{"compound": "Cr3B4", "space_group": "Immm, No. 71", "system": "dilute Sb dopant", "method": "r2SCAN meta-GGA", "remark": "it replaces Cr", "heat of solution at saturation [eV]": 5.00, "change of volume [Å³ per solute atom]": 10.8}